DFT-LDA run on Y2CuIn (space group Fm-3m, #225) finished: conventional cell volume (Z = 4) = 358.0 Å³, volume per atom = 22.38 Å³
vdW-DF2 run on Cs2PdF3Cl (space group Amm2, #38) finished: conventional cell volume (14 atoms) = 382.6 Å³
r²SCAN run on Cs2SiH6 (space group Fm-3m, #225) finished: conventional cell volume (36 atoms) = 620.3 Å³, volume per atom = 17.23 Å³
vdW-DF-C09 run on PtAgF4 (space group C2/m, #12) finished: conventional cell volume (Z = 2) = 179.8 Å³, volume per atom = 14.98 Å³
r²SCAN run on CsHI2 (space group I4/mcm, #140) finished: conventional cell volume = 686.6 Å³, number of formula units Z = 4, volume per atom = 42.91 Å³
HSE run on SrCu2O4 (space group Cmmm, #65) finished: conventional cell volume = 196.7 Å³, number of formula units Z = 2, volume per atom = 14.05 Å³
HSE run on Ti4N3O (space group Cmmm, #65) finished: conventional cell volume (16 atoms) = 150.9 Å³, volume per atom = 9.434 Å³
r²SCAN run on Bi4As2Se3 (space group P-3m1) finished: conventional cell volume (Z = 1) = 267.2 Å³